r2SCAN meta-GGA run on amorphous La2O3, Tl on La's site, mean over sites, Fermi level at the valence band's top, against hcp Tl and double hcp La (remark: the same calculation in HSE06 failed its lab check; a learned potential made the glass) finished: formation energy in charge state +1 = 7.13 eV, formation energy in charge state 0 = 7.21 eV, formation energy in charge state -1 = 9.00 eV, formation energy in charge state -2 = 9.95 eV
HSE06 hybrid DFT run on a-ZrSiO (atomic ratio Zr:Si:O = 16.7:16.7:66.7), O vacancy (V_{O}), site-averaged, electron reservoir at the VBM and atomic reservoir of O2 molecules (remark: this method failed its lab check; a learned potential made the glass; the carrier often lies away from the defect) finished: formation energy in charge state -2 = 15.33 eV
r2SCAN meta-GGA run on amorphous Si2N2O, H on O's site, mean over sites, Fermi level at the valence band's top, against H2 molecules and O2 molecules (remark: the same calculation in HSE06 failed its lab check in oxides; a learned potential made the glass) finished: formation energy in charge state +1 = 4.16 eV, formation energy in charge state 0 = 6.07 eV, formation energy in charge state -1 = 7.75 eV
r2SCAN meta-GGA run on a-HfO (atomic ratio Hf:O = 33.3:66.7), Lu atom occupying a Hf site (Lu_{Hf}), averaged over sites, E_F = E_VBM, μ_Lu and μ_Hf from the hcp metals (remark: the same calculation in HSE06 failed its lab check; a learned potential made the glass) finished: formation energy in charge state 0 = 2.37 eV, formation energy in charge state -1 = 2.67 eV
HSE06 hybrid DFT run on a-NbO (atomic ratio Nb:O = 28.6:71.4), H interstitial defect (H_{i}), site-averaged, electron reservoir at the VBM and atomic reservoir of H2 molecules (remark: this method failed its lab check; a learned potential made the glass) finished: formation energy in charge state +1 = -3.95 eV